Formula	Symmetry	System	Theory	Remark	Result
cubic Y2O3	Ia-3	Al on Y's site next to Hf on Y's site	PBE0	-	transition level above valence band (+2/+1) 1.02 eV; transition level above valence band (+1/0) 5.43 eV; transition level above valence band (0/-1) 5.70 eV
rutile titanium(IV) oxide	-	Ta substituting for Ti	r2SCAN with HSE06 band edges	further charges may be stable	transition level above valence band (+1/0) 3.22 eV; transition level below conduction band (+1/0) 0.16 eV
monoclinic hafnium(IV) oxide	#14	Si-Y pair (Si_Hf–Y_Hf)	HSE06	some electrons of Si_Hf–Y_Hf(-2) may be the host's own	transition level above valence band (-1/-2) 5.07 eV; transition level below conduction band (-1/-2) 0.61 eV
ordered CdSnAs₀.₅P₁.₅	#5	Al substituting for Sn	r2SCAN+rVV10 with HSE06 band edges	-	transition level above valence band (0/-1) 0.02 eV; transition level below conduction band (0/-1) 0.94 eV
SrLi₄P₂	#166	P interstitial	HSE06	further charges may be stable	transition level above valence band (+3/0) 0.34 eV; transition level below conduction band (+3/0) 1.31 eV; transition level above valence band (0/-1) 0.46 eV; transition level below conduction band (0/-1) 1.20 eV
SnZnCu₂Se₃S	#1	F substituting for Se, position 1a, x/a = 0.16, y/b = 0.64, z/c = 0.78	r2SCAN with HSE06 band edges	further charges may be stable	transition level above valence band (+1/-1) 0.61 eV; transition level below conduction band (+1/-1) 0.30 eV
Ca₅BaTe₆	#12	La substituting for Ca, 4g site at (0, 0.33, 0)	HSE06	further charges may be stable	transition level above valence band (+1/0) 2.20 eV; transition level below conduction band (+1/0) 0.06 eV
PtCdGeO₅	#15	Co substituting for Pt	HSE06	-	transition level above valence band (0/-1) 0.32 eV; transition level below conduction band (0/-1) 2.04 eV; transition level above valence band (-1/-2) 1.68 eV; transition level below conduction band (-1/-2) 0.68 eV
LaV₂O₉I	#57	O interstitial	HSE06	further charges may be stable	transition level above valence band (+4/+2) 0.98 eV; transition level below conduction band (+4/+2) 2.97 eV; transition level above valence band (+2/0) 1.16 eV; transition level below conduction band (+2/0) 2.80 eV; transition level above valence band (0/-2) 2.95 eV; transition level below conduction band (0/-2) 1.01 eV
Ag2CdSnSeS3	Cm	N on S's site, site 2a at 0.86 0 0.72	r2SCAN+rVV10 with HSE06 band edges	-	transition level above valence band (0/-1) 0.75 eV; transition level below conduction band (0/-1) 0.38 eV
ScSiTe₃	#162	Sb substituting for Te	HSE06	-	transition level above valence band (+1/0) 0.17 eV; transition level below conduction band (+1/0) 1.07 eV; transition level above valence band (0/-1) 0.61 eV; transition level below conduction band (0/-1) 0.63 eV
Mg₂OSe	#59	Se interstitial	r2SCAN with HSE06 band edges	-	transition level above valence band (+2/+1) 0.28 eV; transition level below conduction band (+2/+1) 3.29 eV; transition level above valence band (+1/0) 0.39 eV; transition level below conduction band (+1/0) 3.18 eV; transition level above valence band (0/-2) 2.81 eV; transition level below conduction band (0/-2) 0.76 eV
BaNb2O6	Pbam	interstitial H	r2SCAN with HSE06 band edges	-	transition level above valence band (+1/-1) 3.73 eV; transition level below conduction band (+1/-1) 0.35 eV
ordered RbZnAs₀.₅P₀.₅	#187	C substituting for As	r2SCAN+rVV10 with HSE06 band edges	-	transition level above valence band (0/-1) 0.14 eV; transition level below conduction band (0/-1) 1.04 eV
HgCd2Te2Se	Cmc21	In on Cd's site	r2SCAN+rVV10 with HSE06 band edges	-	transition level above valence band (+1/0) 1.00 eV; transition level below conduction band (+1/0) 0.01 eV
ZnTe	F-43m	Al on Zn's site next to Al on Zn's site	r²SCAN	-	transition level above valence band (+2/0) 1.44 eV